DFT results

vdW-DF-cx gives AgNaS4SnZn [I-4] an energy of mixing from Ag2ZnSnS4 and Na2ZnSnS4 in the I-42m structure of 2.602 meV/atom.